When gamma-tellurium(IV) oxide is calculated with DFT-r2SCAN, the tellurium electric field gradient (V$_{zz}$) is -51.4 ×10²¹ V/m² and the (V$_{xx}$ − V$_{yy}$)/V$_{zz}$ at the Te site is 0.44.

When the La-Co-In compound La$_{4}$CoIn$_{3}$ [P4/mmm] is calculated with DFT-r2SCAN, the cobalt electric field gradient (V$_{zz}$) is 1.24 ×10²¹ V/m², the (V$_{xx}$ − V$_{yy}$)/V$_{zz}$ at the Co site is 0.00, the Co quadrupolar coupling magnitude is 12.6 MHz and the highest nuclear quadrupole resonance frequency of cobalt is 2.69 MHz.

When radium copper vanadium fluoride (Ra$_{2}$Cu$_{2}$VF$_{12}$) [P$\bar{1}$] is calculated with r2SCAN+U, the radium electric field gradient (V$_{zz}$) is -9.97 ×10²¹ V/m², the (V$_{xx}$ − V$_{yy}$)/V$_{zz}$ at the Ra site is 0.61, the copper electric field gradient (V$_{zz}$) is 20.2 ×10²¹ V/m², the (V$_{xx}$ − V$_{yy}$)/V$_{zz}$ at the Cu site is 0.94, the Cu quadrupolar coupling magnitude is 107 MHz and the highest nuclear quadrupole resonance frequency of copper is 61.0 MHz.

When strontium palladium gallium germanide (Sr$_{2}$Pd$_{3}$GaGe$_{4}$) [P$\bar{4}$m2] is calculated with DFT-r2SCAN, the strontium electric field gradient (V$_{zz}$) is 2.67 ×10²¹ V/m², the (V$_{xx}$ − V$_{yy}$)/V$_{zz}$ at the Sr site is 0.68, the Sr quadrupolar coupling magnitude is 19.7 MHz, the highest nuclear quadrupole resonance frequency of strontium is 3.15 MHz, the gallium electric field gradient (V$_{zz}$) is -4.09 ×10²¹ V/m² and the (V$_{xx}$ − V$_{yy}$)/V$_{zz}$ at the Ga site is 0.00.

When silver vanadium sulfide (AgV$_{2}$S$_{4}$) [C2/m] is calculated with DFT-r2SCAN, the silver electric field gradient (V$_{zz}$) is -3.06 ×10²¹ V/m², the (V$_{xx}$ − V$_{yy}$)/V$_{zz}$ at the Ag site is 0.98, the vanadium electric field gradient (V$_{zz}$) is 2.36 ×10²¹ V/m², the (V$_{xx}$ − V$_{yy}$)/V$_{zz}$ at the V site is 0.38, the V quadrupolar coupling magnitude is 2.97 MHz and the highest nuclear quadrupole resonance frequency of vanadium is 0.626 MHz.

When C15 NdPt$_{2}$ is calculated with DFT-r2SCAN, the neodymium electric field gradient (V$_{zz}$) is 0.00 ×10²¹ V/m².

We ran DFT-r2SCAN on the Ni-Pd-Cu compound Ni$_{5}$PdCu$_{6}$ [Immm] and found that its palladium electric field gradient (V$_{zz}$) is -2.47 ×10²¹ V/m², its (V$_{xx}$ − V$_{yy}$)/V$_{zz}$ at the Pd site is 0.50, its Pd quadrupolar coupling magnitude is 39.4 MHz and its highest nuclear quadrupole resonance frequency of palladium is 11.3 MHz.

We ran r2SCAN+rVV10 on copper gallium fluoride (CuGaF$_{6}$) [C2/m] and found that its copper electric field gradient (V$_{zz}$) is -1.08 ×10²¹ V/m², its (V$_{xx}$ − V$_{yy}$)/V$_{zz}$ at the Cu site is 0.24, its Cu quadrupolar coupling magnitude is 5.76 MHz, its highest nuclear quadrupole resonance frequency of copper is 2.91 MHz, its gallium electric field gradient (V$_{zz}$) is -3.43 ×10²¹ V/m² and its (V$_{xx}$ − V$_{yy}$)/V$_{zz}$ at the Ga site is 0.49.

When NbB$_{5}$O$_{10}$ [P2$_{1}$/c] is calculated with DFT-r2SCAN, the niobium electric field gradient (V$_{zz}$) is 1.53 ×10²¹ V/m², the (V$_{xx}$ − V$_{yy}$)/V$_{zz}$ at the Nb site is 0.51, the Nb quadrupolar coupling magnitude is 11.8 MHz and the highest nuclear quadrupole resonance frequency of niobium is 1.93 MHz.

When cesium yttrium cadmium iodide (CsYCdI$_{6}$) [P312] is calculated with r2SCAN+rVV10, the cesium electric field gradient (V$_{zz}$) is -3.97 ×10²¹ V/m², the (V$_{xx}$ − V$_{yy}$)/V$_{zz}$ at the Cs site is 0.00, the Cs quadrupolar coupling magnitude is 0.329 MHz, the highest nuclear quadrupole resonance frequency of cesium is 0.071 MHz, the yttrium electric field gradient (V$_{zz}$) is -0.187 ×10²¹ V/m² and the (V$_{xx}$ − V$_{yy}$)/V$_{zz}$ at the Y site is 0.00.

We ran DFT-r2SCAN on the Y-Mg-Rh compound Y$_{4}$MgRh$_{5}$ [P4/mmm] and found that its magnesium electric field gradient (V$_{zz}$) is 0.13 ×10²¹ V/m², its (V$_{xx}$ − V$_{yy}$)/V$_{zz}$ at the Mg site is 0.00, its Mg quadrupolar coupling magnitude is 0.623 MHz and its highest nuclear quadrupole resonance frequency of magnesium is 0.187 MHz.

We ran r2SCAN+rVV10 on In2 K1 Rb1 Te4 [I422, #97] and found that its tellurium electric field gradient (V$_{zz}$) is -37.7 ×10²¹ V/m² and its (V$_{xx}$ − V$_{yy}$)/V$_{zz}$ at the Te site is 0.40.